Simulation summary

r²SCAN+rVV10 and r²SCAN run on SrGe₃Se₄ (#6) finished: mean electronic permittivity = 12.18